{"formula": "monoclinic ordered Ga0.5Sc0.5YN2", "sg": "#8", "xc": "r²SCAN", "frequency of the lowest Γ-point optical mode (negative values denote imaginary frequencies) [cm⁻¹]": 22.13, "mean electronic dielectric constant ε∞": 8.235, "zero-frequency electronic refractive index (directional average)": 2.870}
{"formula": "orthorhombic KFeO2", "sg": "#61", "xc": "B3LYP", "theoretical minimum direct band gap [eV]": 4.65}
{"formula": "monoclinic Pt2Pd2Sn", "sg": "#12", "xc": "HSE", "theoretical band gap Eg [eV]": 0.00}
{"formula": "(10-17)-oriented rhombohedral ordered MgTe0.2Se0.6S0.2 surface", "sg": "#160", "xc": "r2SCAN+rVV10", "surface formation energy [J/m2]": 0.53}